First-principles data

Compound; Symmetry; System; Functional; Result
Nb7Au; P4/mmm; at 16 GPa; rev-vdW-DF2; density of states within about 0.2 eV of the Fermi level 0.848 states/eV per atom
rhombohedral AgCrS2; R3m; -; r2SCAN; "spontaneous polarisation 13.7 μC/cm²; polar well depth upper bound -14.4 meV/atom; ideal switching field upper bound 114 MV/cm; non-polar reference's energy above the crystal -14.4 meV/atom"